Computed values

According to r2SCAN, the potassium cadmium arsenide K4CdAs2 [R-3m, No. 166] has a magnetic moment of 0.0 μ_B/atom.
At the r2SCAN+U level, MnInO3 (indium manganite) [P-1, No. 2] shows an atomic volume of 12 Å³ per atom.
At the vdW-DF-cx level, the Ta-W-Cu compound Ta2WCu [Fm-3m, No. 225] shows a lowest Γ-point phonon frequency excluding acoustic modes (imaginary reported as negative) of 136.2 cm-1.
At the PET-OMat-S (machine-learned potential) level, the Ti-Ta-Co compound Ti2TaCo [I4/mmm, No. 139] shows a G_VRH of 48.46 GPa, a polycrystalline Young's modulus (Hill) of 131.3 GPa, a stiffness matrix element C11 of 215.5 GPa, a stiffness matrix element C12 of 127.4 GPa, a stiffness matrix element C13 of 124.8 GPa and a stiffness matrix element C33 of 181.8 GPa.
According to r2SCAN, marcasite-type RuP2 [Pnnm] (at 600 K) has a 50% quantile of the κ_L-weighted phonon frequency distribution of 126 cm-1 and a 90% quantile of the κ_L-weighted phonon frequency distribution of 278 cm-1.
At the r2SCAN+rVV10 level, Ag1 Ge1 In1 Se4 [I-4, No. 82] shows a m_h (∥ ab) of 1.1 m_e and a hole effective mass along [001] of 1.1 m_e.
At the PBEsol level, Al2 As3 B1 [I-4m2, No. 119] (ε_biax = -0.75% in the (001) plane) shows a lowest Γ-point phonon frequency excluding acoustic modes (imaginary reported as negative) of 78.87 cm-1, a κ_l,avg (300 K) of 38.71 W m-1 K-1, a basal-plane (⊥ c) lattice thermal conductivity at room temperature of 44.13 W m-1 K-1 and a mean κ_lat of the monoisotopic crystal at room temperature of 39.13 W m-1 K-1.
According to r2SCAN, a (100) slab of Ba2YCu3O7 (yttrium barium cuprate) [Pmmm, No. 47] (Ba2YO2-terminated, with Cu3O5 beneath) has a work function of 1.4 eV. Experiment gives Ba2YCu3O7 (Pmmm) a work function of 6.1 eV (approximate).